DFT results

- Tc$_{2}$Pt$_{2}$B [P3m1, trigonal]: r2SCANh magnetic moment 0.53 μB per formula unit
- YNb$_{4}$Mn$_{2}$Fe$_{6}$ [P6/mmm, hexagonal]: r2SCAN (remark: the magnetic order is undecided) net moment 0.00 μB/formula unit
- ScTi$_{4}$In$_{5}$ [P4/mmm, tetragonal]: PBEsol (remark: doubtful; other calculations of this phase find no net moment) total magnetic moment per formula unit 0.51 μB
- CoSi$_{4}$ [P4/mmm, tetragonal]: PBEsol total spin moment 0.00 μB/formula unit
- AgCuHgSnS$_{4}$ [I$\bar{4}$, tetragonal]: r2SCAN+rVV10 net moment m per formula unit 0.00 μB
- HgZnAsI [Pna2$_{1}$, orthorhombic]: r2SCAN+rVV10 magnetic moment per formula unit 0.00 μB
- BaLa$_{2}$O$_{4}$ [Fd$\bar{3}$m, cubic]: r2SCAN net moment 0.00 μB/formula unit
- TiVRhGa [F-43m]: LDA total spin moment per formula unit 2.90 μB
- Ti6In2H [Fm-3m]: r2SCAN total spin moment 0.00 μB per formula unit
- ScCoRhSn [Pmmm, orthorhombic]: r2SCAN (remark: another spin order may be lower) net moment m per formula unit 0.93 μB
- CsMgFeF$_{6}$ [Imma, orthorhombic]: r2SCAN+U total spin moment per formula unit 0.00 μB
- NbFe$_{2}$ [Fd$\bar{3}$m, cubic]: PBEsol total spin moment 1.66 μB/formula unit